[DD-RSH-CAM] CsNaTe (P4/nmm), Tm on Na's site (remark: further charges may be stable; 4f levels left out): trap level E_t − E_v (2+/+) = 2.90 eV, trap depth E_c − E_t (2+/+) = 0.92 eV
[PBE0] β-Si3N4, Ge_Si–Ge_Si center (remark: Ge_Si–Ge_Si(-4) has rearranged away from the named sites; Ge_Si–Ge_Si(-4) may not be converged; some electrons of Ge_Si–Ge_Si(-4) may be the host's own): trap level E_t − E_v (2-/4-) = 5.93 eV
[HSE06] Zn2GeSiN4 (P2_1), V_Ge defect: trap level E_t − E_v (2+/+) = 1.23 eV, trap depth E_c − E_t (2+/+) = 2.93 eV, trap level E_t − E_v (+/0) = 1.95 eV, trap depth E_c − E_t (+/0) = 2.21 eV, trap level E_t − E_v (0/-) = 2.67 eV, trap depth E_c − E_t (0/-) = 1.49 eV
[DD-RSH-CAM] InAsS3 (Cmc2_1), Se_As defect (remark: further charges may be stable): trap level E_t − E_v (+/-) = 0.68 eV, trap depth E_c − E_t (+/-) = 0.87 eV
[r²SCAN with HSE06 band edges] triclinic Mg2B2O5, N_O defect, 2i position, fractional coordinates 0.06, 0.86, 0.3: trap level E_t − E_v (0/-) = 2.79 eV, trap depth E_c − E_t (0/-) = 4.39 eV
[HSE06] monoclinic HfO2 (P21/c), C on O's site next to Lu on Hf's site (remark: the host may rearrange around C_O–Lu_Hf(+5); C_O–Lu_Hf(+5) may not be converged): trap level E_t − E_v (5+/3+) = 2.28 eV, trap depth E_c − E_t (5+/3+) = 3.41 eV
[HSE06] Zn4Se3S (P-43m), S on Zn's site (remark: further charges may be stable): trap level E_t − E_v (2+/+) = 0.07 eV, trap depth E_c − E_t (2+/+) = 2.51 eV, trap level E_t − E_v (+/0) = 0.47 eV, trap depth E_c − E_t (+/0) = 2.12 eV, trap level E_t − E_v (0/2-) = 1.74 eV, trap depth E_c − E_t (0/2-) = 0.84 eV
[DD-RSH-CAM] ZnCdMg2S4 (I-42m), Mg_Zn defect (remark: further charges may be stable): trap level E_t − E_v (2+/0) = 0.44 eV, trap depth E_c − E_t (2+/0) = 3.86 eV
[HSE06] SnCa2O4 (Imma), V_Ca defect, 4e Wyckoff site, (x, y, z) = (0, 0.25, 0.61): trap level E_t − E_v (2+/+) = 0.98 eV, trap depth E_c − E_t (2+/+) = 2.75 eV, trap level E_t − E_v (-/2-) = 1.60 eV, trap depth E_c − E_t (-/2-) = 2.14 eV
[DD-RSH-CAM] pyrite-type PtP2, Si_P defect: trap level E_t − E_v (0/-) = 0.00 eV, trap depth E_c − E_t (0/-) = 1.39 eV
[r²SCAN+rVV10 with HSE06 band edges] ZnCd4Te5 (R3m), Te_Zn defect: trap level E_t − E_v (-/2-) = 1.36 eV, trap depth E_c − E_t (-/2-) = 0.21 eV
[HSE06] InMg2AgS4 (I-42m), Ag_Mg defect: trap level E_t − E_v (+/0) = 0.00 eV, trap depth E_c − E_t (+/0) = 2.81 eV, trap level E_t − E_v (0/-) = 0.83 eV, trap depth E_c − E_t (0/-) = 1.99 eV
[r²SCAN+rVV10 with HSE06 band edges] AcBi3S6 (P21/m), Sn on Bi's site, site 2e at 0.06 0.25 0.16 (remark: further charges may be stable): trap level E_t − E_v (+/-) = 1.14 eV, trap depth E_c − E_t (+/-) = 0.90 eV
[HSE06] ZrSiO4 (I4_1/amd), Al_Si–Al_Si center (remark: Al_Si–Al_Si(+2) can rearrange into a lower defect; the host may rearrange around Al_Si–Al_Si(+2); the host may rearrange around Al_Si–Al_Si(+1)): trap level E_t − E_v (2+/+) = 0.02 eV, trap depth E_c − E_t (2+/+) = 6.43 eV
[r²SCAN+rVV10 with HSE06 band edges] Al4Sb3As (P-43m), O on As's site (remark: further charges may be stable): trap level E_t − E_v (+/-) = 0.74 eV, trap depth E_c − E_t (+/-) = 0.68 eV
[r²SCAN with HSE06 band edges] WO3 (P-421m), S on O's site, site 4e at 0.24 0.74 0.51 (remark: further charges may be stable; The perfect crystal gains by a distortion that a defect or a carrier set off in another calculation, so it is probably unstable at 0 K, and these numbers are for the undistorted form): trap level E_t − E_v (4+/0) = 2.04 eV, trap depth E_c − E_t (4+/0) = 0.43 eV
[r²SCAN with HSE06 band edges] Rh2ZnSe4 (Fd-3m), Rh_Zn defect: trap level E_t − E_v (0/-) = 0.90 eV, trap depth E_c − E_t (0/-) = 0.43 eV
[HSE06] AlY3O6 (Cmc2_1), Mg_Y defect, Wyckoff position 8b at (0.19, 0.39, 0.04): trap level E_t − E_v (+/-) = 1.22 eV, trap depth E_c − E_t (+/-) = 4.85 eV
[HSE06] Ga27As26N (P1), O_N defect: trap level E_t − E_v (+/0) = 0.87 eV, trap depth E_c − E_t (+/0) = 0.19 eV, trap level E_t − E_v (0/-) = 0.91 eV, trap depth E_c − E_t (0/-) = 0.16 eV
[HSE06] CdMgTe2 (Cm), Cd_Te defect (remark: further charges may be stable): trap level E_t − E_v (2+/0) = 1.37 eV, trap depth E_c − E_t (2+/0) = 1.02 eV, trap level E_t − E_v (0/-) = 2.21 eV, trap depth E_c − E_t (0/-) = 0.18 eV
[r²SCAN+rVV10 with HSE06 band edges] Ag2ZnSiTe4 (I-4), Ag vacancy, site 2a at 0 0 0: trap level E_t − E_v (0/-) = 0.04 eV, trap depth E_c − E_t (0/-) = 1.51 eV
[HSE06] ZnMg2S3 (Cc), Zn_S defect, Wyckoff position 4a (0.38, 0.08, 0.13) (remark: further charges may be stable): trap level E_t − E_v (4+/2+) = 0.66 eV, trap depth E_c − E_t (4+/2+) = 3.44 eV, trap level E_t − E_v (2+/+) = 2.25 eV, trap depth E_c − E_t (2+/+) = 1.85 eV, trap level E_t − E_v (+/0) = 2.51 eV, trap depth E_c − E_t (+/0) = 1.58 eV
[DD-RSH-CAM] Al2TeSe2 (I4_1md), F_Te defect: trap level E_t − E_v (+/0) = 1.85 eV, trap depth E_c − E_t (+/0) = 1.94 eV, trap level E_t − E_v (0/-) = 2.33 eV, trap depth E_c − E_t (0/-) = 1.46 eV, trap level E_t − E_v (-/3-) = 3.17 eV, trap depth E_c − E_t (-/3-) = 0.62 eV
[HSE06] γ-BiB3O6 (P2_1/c), C_O defect, 4e Wyckoff site, (x, y, z) = (0.23, 0.58, 0.94): trap level E_t − E_v (4+/3+) = 2.26 eV, trap depth E_c − E_t (4+/3+) = 2.67 eV, trap level E_t − E_v (-/2-) = 2.73 eV, trap depth E_c − E_t (-/2-) = 2.20 eV